ZnBeTe2 [P-4m2] by r2SCAN and r2SCAN+rVV10 (remark: signs depend on the cell's orientation) -> r51^el 1.70 pm/V, r13^el 1.72 pm/V
NaAcW2O8 [I-4] by DFT (r2SCAN) -> convex hull distance ΔE_hull 0.0 meV per atom, cohesive energy E_c 6.36 eV per atom, density ρ 7.05 g cm⁻³, DFT+SOC formation energy -2.749 eV per atom
LaCuMnSe3 [P2_1/m, no. 11] by r2SCAN shifted to the HSE06 gap -> n(0) 2.85, high-frequency relative permittivity 8.11, real part of the complex refractive index at 589 nm 3.23, long-wavelength birefringence 0.112, Δn(589 nm) 0.086, direct absorption onset at α = 1 μm⁻¹ 1.94 eV
Hg5Sb2Br5 [P-1] by r2SCAN+rVV10 -> total DOS at the Fermi energy calculated with SOC 0.12 per eV per atom
monoclinic HfO2 [P2_1/c, no. 14], carbon-for-oxygen substitution neighboring an oxygen vacancy (C_O–V_O) by PBE0 -> complex binding energy ((C_O-V_O)[4+] formed from C_O[2+] + V_O[2+], > 0 is attractive) 0.23 eV, complex binding energy ((C_O-V_O)[0] formed from C_O[2−] + V_O[2+], > 0 is attractive) 2.01 eV, complex binding energy ((C_O-V_O)[−] formed from C_O[2−] + V_O[+], > 0 is attractive) 1.10 eV, complex binding energy ((C_O-V_O)[2−] formed from C_O[2−] + V_O[0], > 0 is attractive) 0.28 eV
A15 Ta3Au, +1% equibiaxial strain in (001), other strain components zero by DFT (PBEsol) -> softest optical mode frequency at q = 0 (negative if unstable) 68.97 cm^-1
YPt2GaGe [P4/nmm, no. 129] by DFT (r2SCAN) -> Ge-site V_zz -6.39 ×10²¹ V/m², EFG asymmetry (Ge) 0.00, Ge NQCC (absolute value) 30.3 MHz, highest nuclear quadrupole resonance frequency of germanium 5.05 MHz
Sc2PtCuGa4 [Amm2] by DFT (r2SCAN) -> L* value 78, CIELAB red-green coordinate a* 0.00, CIE 1976 b* coordinate 3, chroma (C*_ab) 3
Ti4GaAl [P4/mmm, no. 123] by DFT (r2SCAN) -> ⟨V_Bader⟩(Ga) 20.8 Å^3, ⟨V_Bader⟩(Al) 21.0 Å^3
ZnV4S8 [F-43m, no. 216], double counting: fixed, bands: pbesol, kelvin: 600 by PBEsol+DMFT at 600 K with a fixed double counting, paramagnetic -> DMFT-calculated electronic gap of the paramagnet 0.0 eV, largest PM-state long-lived site magnetic moment along one axis calculated with DMFT 0.98 μB, largest DMFT instantaneous on-site magnetic moment (z component) 2.00 μB
Hf2Ag3In2 [C2/m, no. 12] by DFT (r2SCAN) -> real part of the dielectric constant at a wavelength of 633 nm -0.76, ε_2 at 633 nm 22
cubic KY3F10, native potassium interstitial (K_i), in the growth limit that most favours this defect by r2SCAN with HSE06 band edges -> defect formation energy ΔH_D,q (q = +1, E_F = E_V) -5.34 eV
AsP3 [R3m, no. 160], neutral phosphorus vacancy (V_P) (site 3 of 3), supercell size: 64 atoms by rVV10 -> density of electronic states g(E) within roughly 0.4 eV on either side of the Fermi level 0.162 states/eV per atom
La5ScZn6 [Immm, no. 71] by DFT (r2SCAN) -> La 5d electron count per atom (filled states) 2.7, mean energy of the filled lanthanum 5d states measured from the Fermi level -1.58 eV, La 4f electron count per atom (filled states) 0.2, mean energy of the filled lanthanum 4f states measured from the Fermi level -0.92 eV, Sc 3d electron count per atom (filled states) 1.9, mean energy of the filled scandium 3d states measured from the Fermi level -1.31 eV
WRu5 [P-62m, no. 189] by DFT (r2SCAN) -> formation enthalpy 0.0 eV per atom
MgCN2 [P6_3/mmc, no. 194], interstitial lithium (Li_i) by hybrid DFT (HSE06) (remark: further charges may be stable) -> trap level E_t − E_v (0/+) 3.67 eV, trap depth E_c − E_t (0/+) 1.30 eV
Ba2YAg5Se6 [C2/m, no. 12], at T = 300 K by r2SCAN+rVV10 -> lattice contribution to the thermal conductivity 0.58 W m-1 K-1, monoisotopic lattice thermal conductivity 0.58 W m-1 K-1, lattice contribution to the thermal conductivity with 100 nm grains 0.51 W m-1 K-1, lattice thermal diffusivity 0.36 mm²/s, volumetric specific heat at constant volume 1.60 MJ/(m³ K), heat-capacity-weighted mean anharmonic linewidth relative to frequency (%) 7.2
TiS [Pnma, no. 62] by DFT (r2SCAN) -> bare conduction-electron plasma energy E_p 2.35 eV, minimum Drude plasma frequency over polarization directions 1.82 eV, first (lowest) plasmon energy 21.33 eV, fraction of incident sunlight absorbed by an opaque specimen 46 %, visible light transmittance of a 10 nm film 30 %, hyperbolic spectral bandwidth Δ(ħω) 0.00 eV
Zr2Pd3Au4 [C2/m, no. 12] by DFT (r2SCAN) -> PDOS(E_F) of zirconium 4d orbitals per eV per atom of Zr 0.63, PDOS(E_F) of palladium 4d orbitals per eV per atom of Pd 0.18, PDOS(E_F) of gold 5d orbitals per eV per atom of Au 0.056
Rb2K2CdBi2 [R-3m, no. 166], +2% equibiaxial strain in (10-10), other strain components zero by DFT (r2SCAN) -> mean nearest-neighbour distance 3.319 Å, minimum first-shell distance around Cd 2.761 Å, first-shell Cd bond distance (max.) 2.761 Å
Y12Co6Sb [Im-3, no. 204] by DFT (r2SCAN) -> Curie point temperature 205 K, T_MF 350 K, Curie–Weiss temperature 350 K
YMg2Ga9 [P4/mmm, no. 123] by DFT (r2SCAN) -> real part of the dielectric constant at a wavelength of 633 nm -36, ε_2 at 633 nm 28
Er2Mo2C3 [C2/m], holes by r2SCAN + spin-orbit coupling (remark: The undoped crystal's own electrons and holes change the coefficient by 10 μV/K or more up to 10²¹ per cm³ at 300 K, up to 10²¹ at 600 K and up to 10²¹ at 900 K, and the second set's often at heavier doping and lower temperature too. Those values, of which some even have their sign reversed, hang on the overlap, and on giving electrons and holes the same relaxation time. r2SCAN can close a real gap) -> absolute Seebeck coefficient S(T = 600 K) at doping level N = 1e+18 cm⁻³ -15 μV K⁻¹, absolute Seebeck coefficient S(T = 600 K) at doping level N = 1e+19 cm⁻³ -15 μV K⁻¹, absolute Seebeck coefficient S(T = 600 K) at doping level N = 1e+20 cm⁻³ -14 μV K⁻¹, absolute Seebeck coefficient S(T = 600 K) at doping level N = 1e+21 cm⁻³ -7 μV K⁻¹
Ca3PN [Pm-3m, no. 221] by DFT (r2SCAN) -> modulus of rigidity 58 GPa, Young's modulus E 136 GPa
nevskite (BiSe) [P-3m1], +1.5% uniaxial strain along [1-100] by rVV10 -> energy difference ΔE with respect to the unstrained lattice 0.876 meV per atom, uniaxial tensile stress (negative in compression) 0.709 GPa
CaCd2F6 [P4_2/mnm, no. 136] by r2SCAN shifted to the HSE06 gap -> n(0) 1.48, high-frequency relative permittivity 2.19, real part of the complex refractive index at 589 nm 1.49, long-wavelength birefringence 0.026, Δn(589 nm) 0.027, ν_d 74
melt-quenched amorphous O66.67Zr33.33, chlorine-for-oxygen substitution (Cl_O) by hybrid DFT (HSE06) (remark: this method failed its lab check; a learned potential made the glass; the carrier often lies away from the defect) -> σ[ε(+1/0)] over sites, level referenced to the VBM 0.16 eV, σ[ε(0/-1)] over sites, level referenced to the VBM 0.21 eV, σ[ε(+1/-1)] over sites, level referenced to the VBM 0.17 eV
Rb4MgF6 [R-3c, no. 167] by r2SCAN + spin-orbit coupling -> valence-band spin splitting 0.00 meV, valence-band spin-splitting constant 0.00 eV Å, CB spin splitting 0.00 meV, conduction-band spin-splitting coefficient α 0.00 eV Å
SnGeO3 [R-3] by r2SCAN+rVV10 -> band-gap shift per unit pressure -284 meV/GPa, theoretical dE_g/d ln V 7.42 eV, theoretical derivative of the smallest direct gap with respect to ln V 3.38 eV, B 26.1 GPa
melt-quenched amorphous Se75Sb16Ge9 by r2SCAN+rVV10 (remark: a learned potential made the glass) -> density ρ 4.66 g cm⁻³
melt-quenched amorphous Te66Ge19Si8Se7 by r2SCAN with HSE06's shift (remark: a learned potential made the glass) -> RI at 1550 nm 3.956
Hf2MnNi3 [P6_3/mmc, no. 194] by DFT (r2SCAN) -> V/N 14 A^3/atom